Computed values

Within PET-OMAD-S (machine-learned potential), tetragonal Lu2MoO6 (space group I-42m) is found to have a volume of 13.6 Å^3/atom.
tetragonal Mo2RuNi (space group P4/mmm) was studied in rMS-RPBEl, where its volume equals 13.7 Å^3/atom.